{"compound": "Ga3Co13", "space_group": "No. 38", "method": "r²SCAN+SOC", "MAE per unit volume [MJ/m³]": 0.13, "magnetocrystalline anisotropy energy [meV per magnetic atom]": 0.011, "hardness parameter κ": 0.29, "μ₀M_spin [T]": 1.38}
{"compound": "Pt6Rh2Ni", "space_group": "No. 12", "method": "r²SCAN+SOC", "MAE per unit volume [MJ/m³]": 2.99, "magnetocrystalline anisotropy energy [meV per magnetic atom]": 0.82, "hardness parameter κ": 4.77, "BH_max limit [kJ/m³]": 33, "μ₀M_spin [T]": 0.41}
{"compound": "Rh2VHf3", "space_group": "No. 123", "method": "r²SCAN+SOC", "MAE per unit volume [MJ/m³]": 1.34, "magnetocrystalline anisotropy energy [meV per magnetic atom]": 0.88}
{"compound": "Pt9MnHf2", "space_group": "No. 123", "method": "r²SCAN+SOC", "MAE per unit volume [MJ/m³]": -0.83, "magnetocrystalline anisotropy energy [meV per magnetic atom]": -0.98}
{"compound": "ZnMnY2C", "space_group": "No. 123", "method": "r²SCAN+SOC", "MAE per unit volume [MJ/m³]": -0.38, "magnetocrystalline anisotropy energy [meV per magnetic atom]": -0.23}
{"compound": "C8H10Br2MnN4O2", "space_group": "No. 15", "method": "r²SCAN+SOC", "MAE per unit volume [MJ/m³]": 0.095, "magnetocrystalline anisotropy energy [meV per magnetic atom]": 0.18}
{"compound": "MnAsTe4", "space_group": "P2/m", "method": "r²SCAN+SOC", "MAE per unit volume [MJ/m³]": 1.07, "magnetocrystalline anisotropy energy [meV per magnetic atom]": 1.1, "μ₀M_spin [T]": 0.19}
{"compound": "MgCuF6", "space_group": "No. 149", "method": "r²SCAN+SOC", "MAE per unit volume [MJ/m³]": 0.025, "magnetocrystalline anisotropy energy [meV per magnetic atom]": 0.014, "μ₀M_spin [T]": 0.13}
{"compound": "TiTe", "space_group": "No. 62", "method": "r²SCAN+SOC", "MAE per unit volume [MJ/m³]": 0.31, "magnetocrystalline anisotropy energy [meV per magnetic atom]": 0.088}
{"compound": "CrMgAgF6", "space_group": "No. 163", "method": "r²SCAN+SOC", "MAE per unit volume [MJ/m³]": 0.041, "magnetocrystalline anisotropy energy [meV per magnetic atom]": 0.031, "μ₀M_spin [T]": 0.29}
{"compound": "CrLaAsO", "space_group": "No. 129", "method": "r²SCAN+SOC", "MAE per unit volume [MJ/m³]": 0.34, "magnetocrystalline anisotropy energy [meV per magnetic atom]": 0.16}
{"compound": "CoFe7", "space_group": "No. 12", "method": "r²SCAN+SOC", "MAE per unit volume [MJ/m³]": 0.24, "hardness parameter κ": 0.21, "BH_max limit [kJ/m³]": 433, "μ₀M_spin [T]": 2.55}
{"compound": "TaNbMnFe", "space_group": "F-43m", "method": "r²SCAN+SOC", "MAE per unit volume [MJ/m³]": 1.68, "magnetocrystalline anisotropy energy [meV per magnetic atom]": 0.60}
{"compound": "Mn6WV5", "space_group": "No. 65", "method": "r²SCAN+SOC", "MAE per unit volume [MJ/m³]": 0.35, "μ₀M_spin [T]": 0.16}
{"compound": "PtCo", "space_group": "No. 51", "method": "r²SCAN+SOC", "MAE per unit volume [MJ/m³]": 6.06, "magnetocrystalline anisotropy energy [meV per magnetic atom]": 1.0, "magnetic anisotropy field H_K [T]": 14, "hardness parameter κ": 2.49, "BH_max limit [kJ/m³]": 245, "μ₀M_spin [T]": 1.11, "observed": "PtCo (L1_0, P4/mmm): magnetic anisotropy constant 4.9 MJ/m³ (300 K, uniaxial Ku), saturation magnetisation 1.01 T"}
{"compound": "SrMnSe2O6", "space_group": "No. 14", "method": "r²SCAN+SOC", "MAE per unit volume [MJ/m³]": 0.065, "magnetocrystalline anisotropy energy [meV per magnetic atom]": 0.065}